La6Ge3Se14 (P3) was studied in r2SCAN+rVV10, where its cell volume (23 atoms) equals 614.3 Å³.